DFT results

hexagonal SrRh$_{3}$Si$_{2}$ in #191 | DFT-r2SCAN | E$_{hull}$: 24 meV/atom | cohesive energy (E$_{coh}$): 5.51 eV atom⁻¹ | DOS at the Fermi level: 0.30 per eV per atom | bare Sommerfeld coefficient: 4.20 mJ/(mol K²) | ρ: 7.52 g/cm^3
tetragonal La$_{2}$RuPt$_{3}$Si$_{4}$ in #115 | DFT-r2SCAN | E$_{hull}$: 0.0 meV/atom | cohesive energy (E$_{coh}$): 6.14 eV atom⁻¹ | DOS at the Fermi level: 0.32 per eV per atom | bare Sommerfeld coefficient: 7.6 mJ/(mol K²) | ρ: 9.94 g/cm^3 | DFT+SOC formation energy: -1.149 eV atom⁻¹